| formula | space group | theory | unit cell volume (4 atoms) [Å³] | volume per atom [Å³] |
|---|---|---|---|---|
| HfZn2Si | P4/mmm | DFT-r2SCAN | 61.53 | 15.38 |